Calculations on a configurationally random alloy of Zn2VPO7 (C2/m, #12) with HSE06 hybrid DFT yield a bandgap calculated with spin–orbit coupling (SOC) of 3.99 eV.
Calculations on AuTeO4 (P2_1/c, #14) with r2SCAN meta-GGA yield a bandgap calculated with spin–orbit coupling (SOC) of 0.00 eV.
With r2SCAN meta-GGA, we obtain for Sc2MgHf (R3m, #160) a bandgap calculated with spin–orbit coupling (SOC) of 0.00 eV.
Calculations on TiPd6Pt (P4/mmm) with r2SCAN meta-GGA yield a bandgap calculated with spin–orbit coupling (SOC) of 0.00 eV.
With r2SCAN meta-GGA, we obtain for ScAuGa (P-62m, #189) a bandgap calculated with spin–orbit coupling (SOC) of 0.00 eV.
With HSE06 hybrid DFT, we obtain for Rb2Po5 (C2/m, #12) a bandgap calculated with spin–orbit coupling (SOC) of 0.00 eV.
With r2SCAN meta-GGA, we obtain for Ru2PtAl3 (Cmmm, #65) a bandgap calculated with spin–orbit coupling (SOC) of 0.00 eV.
With r2SCAN+rVV10, we obtain for La4CBiTe (Cmcm) a bandgap calculated with spin–orbit coupling (SOC) of 0.00 eV.
With r2SCAN meta-GGA, we obtain for ThCoAs (P-3m1, #164) a bandgap calculated with spin–orbit coupling (SOC) of 0.00 eV.
Calculations on Rb2Pt2RhS4 (Fmmm) with r2SCAN+rVV10 yield a bandgap calculated with spin–orbit coupling (SOC) of 0.00 eV.
Calculations on TlCePdSe3 (P2_1/m, #11) with HSE06 hybrid DFT yield a bandgap calculated with spin–orbit coupling (SOC) of 0.00 eV.
Calculations on AuSbSe (Cm, #8) with HSE06 hybrid DFT yield a bandgap calculated with spin–orbit coupling (SOC) of 0.00 eV.
With r2SCAN+rVV10, we obtain for La5PTe4 (I4/mmm, #139) a bandgap calculated with spin–orbit coupling (SOC) of 0.00 eV.
Calculations on Ta2NbIr3 (Imma, #74) with r2SCAN meta-GGA yield a bandgap calculated with spin–orbit coupling (SOC) of 0.00 eV.
Calculations on Sr2Rh3Ir (R-3m) with r2SCAN meta-GGA yield a bandgap calculated with spin–orbit coupling (SOC) of 0.00 eV.
With HSE06 hybrid DFT, we obtain for Ni3Te4 (R-3m, #166) a bandgap calculated with spin–orbit coupling (SOC) of 0.00 eV.